Simulation summary

KYGeSe4 (P21) by r²SCAN+rVV10 → electric field gradient (EFG) V_zz at potassium nuclei 0.83 ×10²¹ V/m², K quadrupolar asymmetry parameter η_Q 0.24, magnitude of e²qQ/h at the K site 1.21 MHz, K NQR frequency ν_NQR (highest line) 0.611 MHz, electric field gradient (EFG) V_zz at yttrium nuclei -3.43 ×10²¹ V/m², Y quadrupolar asymmetry parameter η_Q 0.65
amorphous 40.2SnO2·18.3In2O3·35.5ZnO·5.9HfO2 by DFT-r2SCAN (remark: a learned potential made the glass) → static relative permittivity ε_r 15.799
Tb2Mo3Si4(010) slab (P21/c), top layer TbMo, then Si by DFT-r2SCAN → out-of-plane displacement of outer molybdenum atoms (positive away from the slab centre) -0.27 Å, out-of-plane displacement of outer terbium atoms (positive away from the slab centre) 0.09 Å
Y0.75Al0.25B2 (P6/mmm), randomly substituted solid solution by DFT-r2SCAN → alloy formation energy relative to the end members 32.3 meV atom⁻¹, regular-solution interaction parameter 0.517 eV per shared site, volumetric mass density 4.55 g cm⁻³, unit-cell volume increase over the Vegard value 3.8 %